First-principles data

| Compound | Space group | Method | Total magnetic moment per formula unit [μB] |
|---|---|---|---|
| Ag₂HgSnSe₂S₂ | C2, no. 5 | r2SCAN+rVV10 | 0.00 |
| C₂₂H₂₄Eu₂O₁₆ | P-1, no. 2 | r2SCAN+rVV10 | 6.00 |